Compound	Space group	Method	Result
Sb8Te3	R-3m, No. 166	r2SCAN+D4	unit cell volume (hexagonal axes, 33 atoms) 1049 Å³; volume per atom 31.79 Å³
Ba2H2Te	P-3m1, No. 164	r2SCAN+rVV10	unit cell volume (Z = 1) 149.8 Å³; volume per atom 29.95 Å³
CLi4OS6	P31m, No. 157	GGA-PBE	unit cell volume (12 atoms) 189.4 Å³
fcc Ag	-	MS2	unit cell volume 66.88 Å³; number of atoms in the cell 4
Ge3Si3N8	Pm	GGA-PBEsol	unit cell volume 159.5 Å³; number of formula units Z 1
AgCrO5S	C2/c, No. 15	r2SCAN+U	unit cell volume (32 atoms) 373.4 Å³
zinc-blende GeSi	F-43m, No. 216	GGA-PBE	unit cell volume (8 atoms) 175.4 Å³; volume per atom 21.92 Å³
TaNbAgNi	P4mm	LDA	unit cell volume 60.94 Å³; number of atoms in the cell 4
Ba5Hf4O13	I4/mmm, No. 139	MACE-MPA-0 (machine-learned potential)	unit cell volume 686.5 Å³; number of atoms in the cell 44
GeNb5	P2/m, No. 10	GGA-PBEsol	unit cell volume 102.0 Å³; number of formula units Z 1; volume per atom 17.01 Å³
TiWSeS	P3m1	GGA-PBEsol	unit cell volume 60.45 Å³; number of formula units Z 1; volume per atom 15.11 Å³
wurtzite ZnSe	P63mc	r²SCAN	unit cell volume (Z = 2) 91.04 Å³